r²SCAN run on Li2Se2O7 (Pnma) finished: distance to the next valence band = 0.00 eV
r²SCAN run on BaRuIn₄ (Pmma, #51) finished: quadrupole coupling size (Ru) = 19.3 MHz, highest NQR line (Ru) = 5.39 MHz
rMS-RPBEl run on YZr3N4 (Cmmm) (remark: doubtful: it includes the strain energy of another functional's geometry) finished: energy of formation = -1.63 eV/atom
r²SCAN run on YPd2Ag (P4/mmm) finished: interband ε2 (3 eV) = 15, interband ε2 (5 eV) = 9.2
r²SCAN run on Mg₂GaCr₃S₈ (R3̄m, #166) finished: nearest neighbours (Cr–S) = 2.42 Å, nearest neighbours (Mg–S) = 2.42 Å, nearest neighbours (Ga–S) = 2.46 Å
PET-MAD-S 1.6 (machine-learned potential) run on SrAu₂Al (R3̄m, #166) finished: lowest optical phonon at the zone centre (negative if imaginary) = 84.48 cm⁻¹
r²SCAN run on NdTa₃O₉ (P2₁/m, #11) finished: elastic constant (C44) = 65.7 GPa, elastic constant (C55) = 116 GPa, elastic constant (C66) = 87.5 GPa, elastic constant (C15) = -0.4 GPa, elastic constant (C25) = 13.5 GPa, elastic constant (C35) = -0.3 GPa
HSE run on a-GaO (atomic ratio Ga:O = 40:60), tin-on-gallium substitution, mean across sites (remark: this method failed its lab check; a learned potential made the glass) finished: effective correlation energy U (charge 0) = -0.77 eV